Calculated properties

compound & symmetry & case & functional & remark & result \\
\hline
C$_{20}$H$_{30}$F$_6$FeP & C2/m & - & r2SCAN+rVV10 & - & ΔE$_{hull}$ 55 meV/atom; cohesion energy 4.58 eV per atom; ρ 1.57 g/cc \\
Y$_2$CuFeO$_6$ & P2$_1$/c & - & r2SCAN+U & - & elastic tensor component C$_{11}$ 291 GPa; elastic tensor component C$_{12}$ 148 GPa; elastic tensor component C$_{13}$ 125 GPa; elastic tensor component C$_{22}$ 294 GPa; elastic tensor component C$_{23}$ 141 GPa; elastic tensor component C$_{33}$ 296 GPa \\
AgCrZrS$_4$ & Imma & calculated at 300 K & r2SCAN & - & phononic part of the thermal conductivity 2.3 W m⁻¹ K⁻¹; isotopically pure lattice thermal conductivity 2.3 W m⁻¹ K⁻¹; lattice thermal conductivity including grain-boundary scattering (100 nm grains) 1.6 W m⁻¹ K⁻¹; phonon thermal diffusivity 1.2 mm²/s; heat capacity at constant volume (C$_v$) 1.83 MJ/(m³ K); heat-capacity-weighted mean anharmonic linewidth relative to frequency (%) 3.2 \\
KCuPO$_4$ & P2$_1$ & - & HSE06 & - & calculated band-gap energy 3.8 eV \\
CuAlSe$_2$ (101)/Ba$_2$HfS$_4$ (110) junction & - & - & r2SCAN+rVV10 with HSE06 band edges & - & valence band offset ΔE$_v$ (positive if lower in Ba$_2$HfS$_4$) 0.61 eV; conduction band offset ΔE$_c$ (positive if lower in Ba$_2$HfS$_4$) 1.30 eV \\
Nb15Al & Pm-3m & - & MACE-MPA-0 (machine-learned potential) & without LO-TO splitting & highest-frequency Γ mode without LO–TO splitting 249 cm-1 \\
HfRu$_2$Ge & P4/mmm & - & PBEsol & doubtful: the k-mesh, or the interpolation on it, may be too coarse & α$_{⊥c}$(300 K) 7.043 10⁻⁶/K; c-axis coefficient of thermal expansion (CTE) at 300 K 9.655 10⁻⁶/K \\
BaIrO$_2$ & Cmcm & Ir-193 Mossbauer data & r2SCAN & - & iridium isomer shift referenced to metallic iridium -0.36 mm/s \\
Zr$_2$Ni$_9$Zn & P4/mmm & - & r2SCAN & - & width of the hyperbolic region 0.00 eV; interband ε$_2$ averaged over 800–2500 nm 36 \\
ScAu$_8$Zn$_2$ & C2/m & - & r2SCAN & - & magnitude of the Zn quadrupole coupling constant 5.87 MHz; highest NQR transition frequency for Zn 1.74 MHz \\
half-Heusler FeTiTe & - & - & r2SCAN & - & density of states effective mass for electrons 1.5 m_0; effective density of states in the conduction band at 300 K 4.7e+19 cm⁻³; gap to the next-higher conduction band 0.19 eV; effective hole mass 1.3 m_0; hole density-of-states effective mass 4.9 m_0; effective DOS N$_v$ (T = 300 K) 2.7e+20 cm⁻³ \\
Zn$_{24}$S$_{23}$ & Pm & - & G₀W₀@r2SCAN (with r2SCAN's spin-orbit coupling added) & - & calculated smallest direct gap from G0W0 with spin-orbit coupling 3.42 eV; calculated G₀W₀+SOC gap difference E$_g$(direct) − E$_g$(fundamental) 0.03 eV \\
AlN & - & Be at the Al position adjacent to Hf at the Al position (Be$_\text{Al}$–Hf$_\text{Al}$) & PBE0 & - & charge-state transition level (0/+1) referenced to the VBM 0.83 eV; charge-state transition level (−1/0) referenced to the VBM 5.76 eV \\
K$_2$NaP & P6$_3$/mmc & - & r2SCAN+rVV10 & - & calculated lowest direct bandgap 0.80 eV \\
Zr$_2$TiNi$_3$PdAs$_4$ & Pm & - & r2SCAN with spin–orbit coupling & The undoped crystal's own electrons and holes change the coefficient by 10 μV/K or more up to 10²⁰ per cm³ at 300 K, up to 10²¹ at 600 K and up to 10²¹ at 900 K, and the second set's often at heavier doping and lower temperature too. Those values, of which some even have their sign reversed, hang on the overlap, and on giving electrons and holes the same relaxation time. r2SCAN can close a real gap. HSE06 gives these bands no gap & intrinsic thermopower along the third most conductive direction at 300 K -1 uV/K; intrinsic thermopower along the third most conductive direction at 600 K -37 uV/K; intrinsic thermopower along the third most conductive direction at 900 K -68 uV/K \\
Ba$_2$Cd$_2$As$_3$ & C2/m & - & r2SCAN with spin–orbit coupling & The undoped crystal's own electrons and holes change the coefficient by 10 μV/K or more up to 10¹⁹ per cm³ at 600 K and up to 10¹⁹ at 900 K, and the second set's often at heavier doping and lower temperature too. Those values, of which some even have their sign reversed, hang on the gap, and on giving electrons and holes the same relaxation time. r2SCAN usually makes a gap too narrow. HSE06 gives these bands a gap of 0.65 eV & Seebeck coefficient α at 300 K without doping -86 uV/K; Seebeck coefficient α at 600 K without doping -38 uV/K; Seebeck coefficient α at 900 K without doping -25 uV/K \\
MgSiP2 & Pna21 & (100) surface, ending in P over Mg, from the bulk band edges & HSE06 & - & surface electron affinity 3.5 eV \\
GaAl$_3$N$_3$P & Amm2 & at 6 GPa & PBEsol & - & minimum optical phonon frequency ω$_{min}$ at the Γ point (imaginary modes negative) 77.30 cm-1 \\
Ti$_5$Pd$_3$ & P4/mmm & neutral antisite Pd on the Ti sublattice (Pd$_\text{Ti}$) (site 3 of 3), 32 atoms/cell & r2SCAN+SOC & - & average DOS within approximately ±0.4 eV of the Fermi level 0.991 states/eV per atom \\
CrB$_4$ (101)/SrZnF$_4$ (001) & - & - & r2SCAN+rVV10 & this method failed a lab check: work of separation & work of separation 0.83 J m⁻² \\
Sc7C2Cl10 & C2/m & - & r2SCAN & metallic, and in good metals electrons carry most of the heat & ratio of bulk modulus to shear modulus 1.39; longitudinal wave speed c$_L$ 4.83 km s⁻¹; transverse sound velocity 2.93 km s⁻¹; Debye velocity 3.23 km s⁻¹; Θ$_D$ 352 K; minimal lattice thermal conductivity (k$_{min}$) 0.80 W m⁻¹ K⁻¹ \\
Mg$_2$PtGa$_6$ & C2/m & - & r2SCAN & - & volume-normalised absorption cross-section of a small spherical particle in water over 400–700 nm 9.5 μm²/μm³; volume-normalised absorption cross-section of a small spherical particle in water over 700–1350 nm 2.9 μm²/μm³ \\
Hf$_5$Al$_2$C$_3$ & R-3m & - & r2SCAN & - & bulk elastic modulus 156 GPa \\
BaCa$_2$Mg & I4/mmm & - & r2SCAN & - & unscreened Drude plasma energy 2.32 eV; minimum principal-axis bare plasma energy ħω_p,min 2.25 eV; lowest plasmon excitation energy 8.42 eV; −ε′/ε″ (633 nm) 1.2; solar absorptance at zero transmittance 36 %; luminous transmittance of a 10 nm thick film 55 % \\